| Compound | Space group | Case | Method | Remark | Result | measured |
|---|---|---|---|---|---|---|
| Pd2Pt2Cu | Immm | - | DFT (r2SCAN) | - | atomic volume 14.5 Å3/atom | - |
| Sr<sub>3</sub>B<sub>2</sub>S<sub>6</sub> | No. 15 | Nd<sub>Sr</sub> center, Wyckoff position 8f (0.16, 0.49, 0.59), at the chemical potential limit most favorable to the defect | r2SCAN with HSE06 band edges | further charges may be stable | formation energy at the VBM for charge state +1 -1.12 eV; formation energy at the VBM for charge state 0 1.35 eV; formation energy at the VBM for charge state -1 4.87 eV | - |
| Na3Ba2NpS6 | C2/m | - | r2SCAN+rVV10 | - | abs(m<sub>spin</sub>) on Np (SOC) 2.19 μB | - |
| Si<sub>2</sub>GeS<sub>6</sub> | No. 43 | - | rSCAN | doubtful: it includes the strain energy of another functional's geometry | enthalpy of mixing ΔH<sub>mix</sub> from the Fdd2 end members GeS<sub>2</sub> and SiS<sub>2</sub> -3.881 meV atom⁻¹ | - |
| D1a MoNi<sub>4</sub> | - | -2% (110) biaxial strain | DFT (r2SCAN) | - | lattice parameter c 3.452 Å; volumetric mass density 9.867 g/cm³; mean nearest-neighbour (NN) spacing 2.457 Å; shortest Mo–X distance (X in the first shell) 2.474 Å; maximum distance from Mo to its first-shell neighbors 2.570 Å; strain along the (110) plane normal 2.171 % | unstrained MoNi4 (D1a, I4/m): a = 5.72, c = 3.56 Å |
| WMo3Se8 | P-6m2 | - | r2SCAN+D3(BJ) | - | calculated largest energy gap near the Fermi level 0.978 eV; calculated highest occupied to lowest unoccupied eigenvalue gap 0.978 eV | - |
| InAsO4·H2O | P-1 | at 300 K | DFT (r2SCAN) | - | cubic force at classical thermal amplitudes (% of harmonic) 18 | - |
| potassium thallium tungsten fluoride KTl<sub>2</sub>WF<sub>6</sub> | No. 14 | - | r2SCAN+U | - | T<sub>Curie</sub> 0.65 K; MFA critical temperature T<sub>c</sub> 0.83 K; paramagnetic Curie temperature θ<sub>p</sub> 0.83 K; magnon bandwidth 0.23 meV; spin-wave stiffness constant D 0.94 meV Å²; exchange stiffness parameter 0.01 pJ/m | - |
| CsPu(SO<sub>4</sub>)<sub>2</sub> | No. 2 | - | DFT (r2SCAN) | - | atomic volume 17.3 Å3/atom | - |
| LiHFeAsO<sub>5</sub> | No. 2 | N<sub>O</sub> center (site 4 of 5), 1 of 20 replaced | r2SCAN+rVV10 | not the ground state; doubtful: it includes the strain energy of another functional's geometry | ΔE<sub>sub</sub> 4.35 eV | - |
| Y-Pt-Ag compound Y<sub>2</sub>PtAg | No. 38 | - | PET-OMat-S (machine-learned potential) | without LO-TO splitting | maximum zone-center phonon frequency (no LO-TO splitting) 175 cm-1 | - |
| Cu2SbTe3 | Cc | Co substituting for Cu (site 1 of 2), 1 in 12 | r2SCAN+rVV10 | - | average DOS within approximately ±0.4 eV of the Fermi level 0.456 states/eV per atom | - |
| Mg<sub>2</sub>GaSbN<sub>4</sub> | No. 31 | O<sub>N</sub> center, 2a position, fractional coordinates 0, 0.34, 0.13, equilibrated with the crystal's decomposition phases | r2SCAN with HSE06 band edges | further charges may be stable | defect formation enthalpy with the Fermi energy at midgap 0.91 eV | - |
| tristrontium aluminate | No. 12 | - | hybrid DFT (HSE06) | - | calculated band gap E<sub>g</sub> 4.54 eV | Sr3Al2O6 (Pa-3): band gap = 6.3 eV |
| Cs3InO3 | P21/c | - | r2SCAN+rVV10 | - | average Cs Bader charge 0.80 e; average In Bader charge 1.67 e; average O Bader charge -1.35 e | - |
| NbI5 | P-1 | - | r2SCAN+rVV10 | - | density of states effective mass for electrons 4.0 mₑ; effective DOS N<sub>c</sub> (T = 300 K) 2e+20 cm^-3; spacing of the two lowest CBs 0.01 eV; hole effective mass 1.3 mₑ; density of states effective mass of holes 2.0 mₑ; VB effective density of states at 300 K 6.9e+19 cm^-3 | - |
| ScSnTe3 | P21/m | - | r2SCAN+rVV10 | - | exfoliation energy per unit area 18.0 meV/Å^2; exfoliation energy 55 meV atom⁻¹; exfoliation energy from a more stable stacking 19.0 meV/Å^2; single-layer electronic density of states at the Fermi energy 0.35 per eV per atom; monolayer work function 5.50 eV | - |
| B1 potassium iodide | - | - | r2SCAN+rVV10 | - | energy above hull (E<sub>hull</sub>) 0.0 meV atom⁻¹; cohesion energy 2.88 eV atom⁻¹; volumetric mass density 3.21 g/cm³; formation energy per atom including spin-orbit coupling -1.680 eV atom⁻¹ | cohesive energy = 125.1 kcal/mol, density = 3.12 g/cm³ (293 to 298 K), formation enthalpy = -1.6979 eV/atom (298 K) |
| strontium aluminum iridium oxide Sr<sub>6</sub>AlIr<sub>2</sub>O<sub>12</sub> | No. 12 | - | DFT (r2SCAN) | - | abs(m<sub>spin</sub>) on Ir (SOC) 0.55 μB; net spin moment μ<sub>S</sub> from a spin-orbit calculation 2.57 μB per formula unit | - |
| orthorhombic zinc germanium dinitride | - | absolute temperature 300 K | DFT (r2SCAN) | - | cubic force at classical thermal amplitudes (% of harmonic) 14; percent 4-phonon contribution to τ⁻¹ of heat-carrying phonons 4; tunnelling contribution as a percentage of thermal conductivity 0.00 | - |
| calcium iridium germanide CaIrGe<sub>2</sub> | No. 71 | - | DFT (r2SCAN) | - | mean Ca Bader volume 13.2 Å^3; mean Ir Bader volume 24.4 Å^3; mean Ge Bader volume 19.9 Å^3 | - |
| vanadium molybdenum boride VMo<sub>2</sub>B<sub>4</sub> | No. 71 | - | DFT (r2SCAN) | metallic, and in good metals electrons carry most of the heat | ratio of bulk modulus to shear modulus 1.42; longitudinal wave velocity 9.02 km s⁻¹; shear wave velocity 5.44 km s⁻¹; average sound velocity 6.01 km s⁻¹; Debye temperature 853 K; minimum lattice thermal conductivity κ<sub>min</sub> 2.5 W m⁻¹ K⁻¹ | - |
| lanthanum silver silicide La<sub>2</sub>AgSi | No. 47 | - | DFT (PBEsol) | - | lowest zone-centre optic mode frequency (negative when imaginary) 60.37 cm-1 | - |
| Ti-W-Cu compound TiWCu | No. 107 | - | DFT (r2SCAN) | - | average DOS within approximately ±0.2 eV of the Fermi level 0.875 states/eV per atom; average Fermi velocity 3.146 10⁵ m/s; direction-averaged Drude plasma frequency 4.343 eV; bare in-plane plasma frequency ω<sub>p</sub>,ab 4.534 eV; unscreened plasma frequency along c 3.936 eV; directionally averaged resistivity–mean free path product 10.14 10⁻¹⁶ Ω m² | - |
| SrGeTeO<sub>6</sub> | No. 149 | absolute temperature 300 K | DFT (r2SCAN) | - | lattice thermal conductivity along the a axis 12 W m⁻¹ K⁻¹; κ<sub>lat</sub> (b axis) 12 W m⁻¹ K⁻¹; κ<sub>ph</sub> ∥ c 5.7 W m⁻¹ K⁻¹ | - |
| potassium neptunium oxide KNp<sub>3</sub>O<sub>9</sub> | No. 6 | - | DFT (r2SCAN) | - | electron effective mass m<sub>e</sub>* along the b direction 1.0 mₑ; effective electron mass m*<sub>e</sub> (∥ [101]) 1.8 mₑ | - |
| sodium silver oxide NaAg<sub>3</sub>O<sub>2</sub> | No. 72 | absolute temperature 300 K | DFT (r2SCAN) | - | cubic force at classical thermal amplitudes (% of harmonic) 24; percent 4-phonon contribution to τ⁻¹ of heat-carrying phonons 27; tunnelling contribution as a percentage of thermal conductivity 9 | - |
| film of B2 YbIn(110) on fcc Cu(110) | - | - | r2SCAN+rVV10 | - | work of separation W<sub>sep</sub> 2.83 J m⁻²; closest atomic contact across the interface 2.70 Å; contact potential difference Φ(YbIn) − Φ(Cu) -1.21 eV | - |
| Ag<sub>2</sub>AlBS<sub>4</sub> | No. 82 | - | DFT (r2SCAN) | - | ΔH<sub>f</sub> -0.61 eV atom⁻¹ | - |
| titanium niobium oxide TiNbO<sub>4</sub> | No. 2 | - | r2SCAN+U | - | shear modulus 73.7 GPa; Young's modulus 196 GPa; Poisson's ratio 0.33; volumetric mass density 5.02 g/cm³; B 193 GPa; universal anisotropy factor A<sub>U</sub> 0.57 | - |
| Cd2SnSiP4 | I-42m | on the lattice of Cd2SnSiAs4 | DFT (r2SCAN) | without LO-TO splitting | maximum zone-center phonon frequency (no LO-TO splitting) 404 cm-1 | - |
| Ti-Rh-Pt compound Ti<sub>3</sub>Rh<sub>2</sub>Pt | No. 123 | - | DFT (r2SCAN) | metallic, and in good metals electrons carry most of the heat | ratio of bulk modulus to shear modulus 2.94; longitudinal wave velocity 5.34 km s⁻¹; shear wave velocity 2.58 km s⁻¹; average sound velocity 2.90 km s⁻¹; Debye temperature 350 K; minimum lattice thermal conductivity κ<sub>min</sub> 0.96 W m⁻¹ K⁻¹ | - |